First-principles data

Calculations on monoclinic TlFe(PO₄)₂ (space group C2/m, monoclinic) with r2SCAN+U yield a magnetic moment per atom of 0.00 μ_B/atom. Calculations on La2TcO5 (space group I4/m) with r2SCAN meta-GGA yield a magnetic moment per atom of 0.00 μ_B/atom. With HSE06+D3, we obtain for rhombohedral BaHgO₂ (space group R3̄m, rhombohedral) a magnetic moment per atom of 0.00 μ_B/atom. With HSE06 hybrid DFT, we obtain for monoclinic CuWO₃F₂ (space group P2₁/m, monoclinic) a magnetic moment per atom of 0.14 μ_B/atom.